DFT results

Within Meep, on r2SCAN, TiS5 in Cmcm is found to have a WGP ER (λ = 365 nm) of 18.8 dB and a WGP transmittance at 365 nm of 67 %.

1T-HfTe2 in P-3m1 was studied in Meep, on r2SCAN, where its WGP ER (λ = 365 nm) equals 10.6 dB and its WGP transmittance at 365 nm equals 77 %.